Computed values

Within r²SCAN, Ti2C (Fd-3m) is found to have a mean atomic volume of 13 A^3/atom. Within r2SCAN+rVV10, a small electron polaron in orthorhombic Cd₄Te₃S (Pmm2, orthorhombic) (remark: no self-trapped carrier was found) is found to have a stabilisation energy of the self-trapped state of 0.00 eV. Within r2SCAN+rVV10, tetragonal CuZn₂GaTe₄ (I4̄2m, tetragonal) is found to have a lowest Γ-point optical vibrational wavenumber of 56 cm-1 and an ω_max(Γ) with LO–TO splitting of 216 cm-1. tetragonal SrCdTc₂O₈ (I4̄, tetragonal) was studied in r²SCAN, where its electron effective mass equals 1.30 m0. Ti4RuCu3 (P4mm) was studied in LDA, where its mean atomic volume equals 14 A^3/atom. tetragonal TaAs (I4₁md, tetragonal) (under uniaxial strain of +0.5% in the [001] direction) was studied in SevenNet-0+D3(BJ) (machine-learned potential), where its elastic strain energy equals 0.161 meV/atom and its uniaxial stress (tension positive) equals 0.590 GPa. Within r2SCAN+rVV10, titanium aluminide (101) [P4/mmm]/titanium trialuminide (112) [I4/mmm] is found to have an ideal work of separation (W_sep) of 3.85 J/m², a shortest interatomic distance across the interface of 2.72 Å and a work function of TiAl minus that of TiAl₃ of 0.134 eV. orthorhombic RbPb₂F₅ (Immm, orthorhombic) was studied in r2SCAN shifted to the HSE06 gap + spin-orbit coupling, where its zero-frequency electronic refractive index equals 1.75, its high-frequency dielectric constant equals 3.07, its 589 nm refractive index equals 1.79, its birefringence in the long-wavelength limit equals 0.026, its Δn at 589 nm equals 0.031 and its Vd equals 28.